Computed values

Compound; Symmetry; Functional; Result
BaTi2HfO6; P4/mmm; MACE-MPA-0 (machine-learned potential); "cell volume 121.9 Å³; number of atoms in the cell 10"
zincblende GaSb; F-43m; PBEsol; volume of the conventional unit cell (Z = 4) 228.3 Å³